First-principles data

Crystal	Space group	Theory	Result
orthorhombic CsIrO4	Pnma, No. 62	r²SCAN	cell volume 482.9 Å³; number of atoms in the cell 24
orthorhombic Ta2ZrMoP4	Pmm2, No. 25	r²SCAN	cell volume (Z = 1) 129.0 Å³; volume per atom 16.13 Å³
monoclinic TlP4F	P21/m, No. 11	r2SCAN+rVV10	cell volume (Z = 2) 238.0 Å³
orthorhombic RaSrHfSnO6	Pmmm, No. 47	HSE06	cell volume 141.6 Å³; number of atoms in the cell 10
tetragonal LiZn2ScSe4	I-42m, No. 121	MACE-MPA-0 (machine-learned potential)	cell volume (Z = 2) 400.1 Å³
trigonal BaScIrO6	P312, No. 149	r²SCAN	cell volume 140.6 Å³; number of atoms in the cell 9; volume per atom 15.62 Å³
cubic Pu3PbH	Pm-3m, No. 221	r²SCAN	cell volume 116.2 Å³; number of formula units Z 1
cubic ZnAu3	Pm-3m, No. 221	HSEsol	cell volume 64.83 Å³; number of atoms in the cell 4
orthorhombic Sb3GaN2As2	Amm2, No. 38	LDA	cell volume (Z = 2) 307.5 Å³; volume per atom 19.22 Å³
monoclinic Sn3Se4	C2/m, No. 12	r²SCAN	cell volume 392.2 Å³; number of atoms in the cell 14
trigonal AgHg2LaBi2	P-3m1, No. 164	PBEsol	cell volume (Z = 1) 155.1 Å³
cubic caesium silver antimony bromide	-	PET-OMat-S (machine-learned potential)	cell volume (40 atoms) 1473 Å³; volume per atom 36.82 Å³